When MnTiS$_3$ (R$\bar{3}$) is calculated with HSE06, the calculated least direct gap is 1.54 eV.